Simulation summary

Ag2SnY2 (P2/m) was studied in HISS, where its volume of the unit cell equals 119.5 Å³, its number of atoms in the cell equals 5 and its volume per atom equals 23.91 Å³.
Within SevenNet-l3i5 (machine-learned potential), Au3In3Zr2 (Amm2) is found to have a volume of the conventional unit cell (16 atoms) of 328.5 Å³ and a volume per atom of 20.53 Å³.
CdCl6CsRu (C2) was studied in r2SCAN+rVV10, where its cell volume V equals 1119 Å³ and its number of atoms in the cell equals 36.
Within DFT (LDA), MoSe3TeV (P3m1) is found to have a unit cell volume of 121.9 Å³, a number of formula units Z of 1 and a volume per atom of 20.32 Å³.